Computed values

formula & symmetry & system & method & result \\
\hline
tetragonal HfNiPdZn & #119 & - & DFT (r2SCAN) & abs(C$_Q$) for Ni 16.2 MHz; max. NQR freq. (Ni) 8.10 MHz; EFG tensor eigenvalue V$_{zz}$ for Pd -4.91 ×10²¹ V/m²; asymmetry parameter of the electric field gradient at Pd 0.00; abs(C$_Q$) for Pd 78.4 MHz; max. NQR freq. (Pd) 23.5 MHz \\
CaHfZn2 & P4/mmm & - & DFT (r2SCAN) & elastic stiffness constant C$_{11}$ 101 GPa; elastic stiffness constant C$_{12}$ 61.0 GPa; elastic stiffness constant C$_{13}$ 49.8 GPa; elastic stiffness constant C$_{33}$ 110 GPa; elastic stiffness constant C$_{44}$ 48.3 GPa; elastic stiffness constant C$_{66}$ 75.6 GPa \\
monoclinic Be$_2$Zn$_3$CdSe$_2$Te$_4$ & #5 & under uniaxial strain of -1% in the [100] direction & hybrid DFT (HSE06) & lowest zone-centre optic mode frequency (negative when imaginary) 47.25 cm^-1 \\
monoclinic BaAu$_2$SbAs & #11 & - & r2SCAN+rVV10 & E$_f$ -0.67 eV per atom \\
Zn₂Hg₂SSeTe₂ & Cmm2 & - & hybrid DFT (HSE06) & calculated direct band gap 0.692 eV \\
tetragonal MnPd$_6$Cu & #123 & - & DFT (r2SCAN) & incompressibility 169 GPa \\
Zn4AsNI2 & I-4 & - & DFT (r2SCAN) & first-neighbor distance r(Zn–N) 1.92 Å; first-neighbor distance r(Zn–As) 2.36 Å; first-neighbor distance r(Zn–I) 2.92 Å \\
rhombohedral Ba$_3$Sc$_4$O$_9$ & #148 & (11$\bar{2}$0) biaxial strain, ε$_∥$ = +4.5%, ε$_⊥$ = 0 & SOGGA & calculated direct band gap 3.273 eV \\
monoclinic K$_3$GdF$_6$ & #14 & - & rev-vdW-DF2 & E$_f$ -3.41 eV per atom \\
orthorhombic CaIrAl$_2$ & #63 & - & DFT (r2SCAN) & average partial charge on calcium by Bader partitioning 1.39 e; average partial charge on iridium by Bader partitioning -4.24 e; average partial charge on aluminum by Bader partitioning 1.42 e \\
trigonal Sr$_3$Al$_3$Si$_2$SbO$_{14}$ & #150 & - & DFT (r2SCAN) & elastic tensor component C$_{33}$ 218.0 GPa; elastic tensor component C$_{44}$ 65.50 GPa; isotropic Poisson ratio (VRH) 0.288; v$_L$ (polycrystal) 6.728 km s⁻¹; transverse sound velocity v$_t$ of the polycrystalline aggregate 3.673 km s⁻¹; θ$_D$ from elastic constants 521.9 K \\
tetragonal Ti$_2$FeRh$_2$CuAl$_2$ & #115 & - & DFT (r2SCAN) & EFG tensor eigenvalue V$_{zz}$ for Ti -0.97 ×10²¹ V/m²; asymmetry parameter of the electric field gradient at Ti 1; abs(C$_Q$) for Ti 5.77 MHz; max. NQR freq. (Ti) 1.10 MHz; EFG tensor eigenvalue V$_{zz}$ for Fe -0.73 ×10²¹ V/m²; asymmetry parameter of the electric field gradient at Fe 0.00 \\
monoclinic PdIrO$_4$ & #10 & - & DFT (r2SCAN) & elastic stiffness constant C$_{44}$ 105 GPa; elastic stiffness constant C$_{55}$ 193 GPa; elastic stiffness constant C$_{66}$ 84.9 GPa; elastic stiffness constant C$_{15}$ 1.9 GPa; elastic stiffness constant C$_{25}$ -32.1 GPa; elastic stiffness constant C$_{35}$ -1.9 GPa \\
YPt2Al2 & P4/nmm & - & DFT (r2SCAN) & real part of the dielectric constant at a wavelength of 633 nm -8.8; imaginary permittivity ε″ at 633 nm 14 \\
triclinic Te$_2$O$_3$F$_2$ & #2 & hydrogen in an interstitial position & r2SCAN+rVV10 with HSE06 band edges & (+/0) thermodynamic transition level above the valence band edge 3.35 eV; (+/0) thermodynamic transition level below the conduction band edge 1.31 eV \\
monoclinic CaAu$_3$Ga$_3$ & #11 & - & DFT (r2SCAN) & D(E$_F$) with spin-orbit interaction 0.36 per eV per atom \\
film of rhombohedral MoB$_2$ (10$\bar{1}$4) on orthorhombic CaZrO$_3$ (001) & - & - & r2SCAN+rVV10 & minimum interfacial distance 1.44 Å; interface dipole 2.02 eV \\
rhombohedral Ga$_2$Al$_2$PBi$_3$ & #160 & at the lattice parameters of Ga$_2$Al$_2$PSb$_3$ & DFT-LDA & calculated E$_g$ 0.00 eV \\
CdIn4P4S & R3m & electrons & HSE06+SOC & Seebeck coefficient S at T = 300 K and doping concentration 1e+18 cm⁻³ -208 μV K⁻¹; Seebeck coefficient S at T = 300 K and doping concentration 1e+19 cm⁻³ -69 μV K⁻¹ \\
tetragonal HgAlTe$_2$ & #140 & - & r2SCAN+rVV10 & E$_f$ -0.31 eV per atom \\
tetragonal copper(II) ferrite & #91 & - & r2SCAN+U & first-neighbor distance r(Fe–O) 1.86 Å; first-neighbor distance r(Cu–O) 1.97 Å \\
Pb(111) on HfO2(110) (polar orthorhombic hafnia structure) & - & - & r2SCAN+rVV10 & equilibrium interfacial distance d$_0$ 2.62 Å \\
ZnHfN2 & I41/amd & - & AM05 & hole eff. mass (directional harmonic avg.) 0.567 m0 \\
tetragonal YCo$_9$Si$_2$ & #141 & platinum dopant on a cobalt site (12-fold site), on 1 of 18 sublattice sites & PBEsol+DMFT & largest screened d-shell local moment in the paramagnetic phase 0.408 μB; highest instantaneous on-site magnetic moment of the d electrons 1.482 μB \\